Within DFT (PBEsol), Cd2 Hg2 S2 Se1 Te1 in Pm is found to have a unit cell volume of 224.3 Å³, a number of formula units Z of 1 and a volume per atom of 28.04 Å³. Within DFT (r2SCAN), ordered Hf₁.₅Ti₀.₅Pd in P4mm is found to have a unit cell volume (6 atoms) of 110.8 Å³. Ge1 Si7 Sn4 in Cm was studied in DFT-LDA, where its unit cell volume equals 571.2 Å³ and its number of formula units Z equals 2. orthorhombic tridymite (SiO₂) in C222₁ was studied in DFT (PBE), where its unit cell volume equals 376.6 Å³ and its number of atoms in the cell equals 24. Within DFT (PBEsol), Ti in P6/mmm is found to have a unit cell volume of 49.36 Å³ and a number of atoms in the cell of 3. Within GFN1-xTB (tight binding), Ge7 Si5 in C2 is found to have a unit cell volume (24 atoms) of 559.8 Å³ and a volume per atom of 23.33 Å³. Ag3 La2 Pd2 in C2/m was studied in DFT (r2SCAN), where its unit cell volume equals 309.4 Å³ and its number of formula units Z equals 2. Within r2SCAN+rVV10, orthorhombic Sr₂Ge in Pnma is found to have a unit cell volume (Z = 4) of 397.6 Å³. Ni1 Pd5 Te1 in P4/mmm was studied in DFT (r2SCAN), where its unit cell volume (7 atoms) equals 115.1 Å³ and its volume per atom equals 16.44 Å³. P2 Pd1 in Pa-3 was studied in DFT (r2SCAN), where its unit cell volume (Z = 4) equals 189.0 Å³. Within DFT-LDA, S1 Sb2 Te2 in C2/m is found to have a unit cell volume of 280.8 Å³ and a number of formula units Z of 2. Within r2SCAN+rVV10, NiBSb2 in P21/c is found to have a unit cell volume of 1474 Å³ and a number of formula units Z of 20.